| crystal | space group | theory | remark | result |
|---|---|---|---|---|
| zinc titanium oxide Zn6TiO8 | Fm-3m | WC | - | cell volume (Z = 4) 619.7 Å³; volume per atom 10.33 Å³ |
| strontium lanthanum bromide SrLaBr5 | P21/c | r²SCAN | - | cell volume 896.8 Å³; number of formula units Z 4 |
| zircon-type dysprosium vanadate | - | r²SCAN | - | cell volume (Z = 4) 319.7 Å³ |
| scandium gallium aluminum oxide ScGaAl2O6 | P-3m1 | LDA | - | cell volume (10 atoms) 96.92 Å³; volume per atom 9.692 Å³ |
| YTaNi2Sn2 | Pmn21 | r²SCAN | - | cell volume 232.6 Å³; number of atoms in the cell 12 |
| Co-In-Sn-Pb compound Co4InSn4Pb3 | Amm2 | GGA-PBEsol | - | cell volume 447.1 Å³; number of atoms in the cell 24 |
| 1T-TaTe2 | P-3m1 | HSE06+D3(BJ) | - | cell volume 73.16 Å³; number of atoms in the cell 3 |
| Zr8SnSi7O32 | I-4 | r²SCAN | - | cell volume 968.6 Å³; number of formula units Z 2 |
| cesium silver lead bromide Cs3Ag2PbBr9 | P-3m1 | r2SCAN+rVV10 | - | cell volume (Z = 1) 502.0 Å³ |
| cerium protactinium oxide Ce2PaO6 | P-3m1 | r²SCAN | - | cell volume (Z = 1) 123.3 Å³; volume per atom 13.70 Å³ |
| magnesium zirconium nitride MgZrN2 | I41/amd | r2SCAN+SOC | - | cell volume (Z = 4) 183.0 Å³ |
| Ge3C | P3m1 | MACE-MPA-0 (machine-learned potential) | - | cell volume 138.7 Å³; number of formula units Z 2 |
| In3Sn10Bi3 | P-62m | r2SCAN+rVV10 | - | cell volume (16 atoms) 460.8 Å³ |
| zirconium gallium silicide Zr6GaSi | P-6m2 | vdW-DF-cx | - | cell volume (Z = 1) 157.7 Å³ |
| TiSn3O8 | I-42m | LDA | - | cell volume (24 atoms) 254.4 Å³ |
| ordered Hf0.25Zr1.75N2O | Imm2 | GGA-PBEsol | doubtful: it relaxed to a cell whose proportions differ from the given one's by over 8% | cell volume 699.1 Å³; number of atoms in the cell 40; volume per atom 17.48 Å³ |
| zirconium molybdenum carbide ZrMoC2 | R3m | HSE06 | - | cell volume (hexagonal axes) 137.4 Å³; number of formula units Z 3; volume per atom 11.45 Å³ |
| Nb2SeO6 | Imm2 | r2SCAN+rVV10 | - | cell volume 267.3 Å³; number of formula units Z 2; volume per atom 14.85 Å³ |
| sodium silver oxide Na2Ag2O3 | Pmma | r²SCAN | - | cell volume 210.7 Å³; number of atoms in the cell 14 |
| PbDyCuS3 | Pnma | r²SCAN | - | cell volume 521.0 Å³; number of formula units Z 4 |
| calcite-type strontium carbonate | - | SevenNet-l3i5+D3(BJ) (machine-learned potential) | - | cell volume (hexagonal axes) 435.8 Å³; number of formula units Z 6 |
| NpBr4 (neptunium tetrabromide) | I41/amd | SevenNet-0 (machine-learned potential) | - | cell volume 651.0 Å³; number of atoms in the cell 20 |
| Cu2AuBeZn | I4mm | r²SCAN | - | cell volume 124.0 Å³; number of atoms in the cell 10; volume per atom 12.40 Å³ |
| sodium magnesium tin telluride Na2MgSnTe4 | P2/m | PET-OMAD-S (machine-learned potential) | - | cell volume (Z = 1) 231.5 Å³; volume per atom 28.93 Å³ |